Compound	Symmetry	System	Method	Pairing energy (F_O⁺ + F_O⁺ → (F_O–F_O)²⁺, positive means attraction) [eV]	Pairing energy (F_O⁻ + F_O⁺ → (F_O–F_O)⁰, positive means attraction) [eV]	Pairing energy (F_O⁻ + F_O⁻ → (F_O–F_O)²⁻, positive means attraction) [eV]
disilicon dinitride oxide	Cmc21	F_O–F_O complex	r²SCAN	-0.47	0.71	-0.46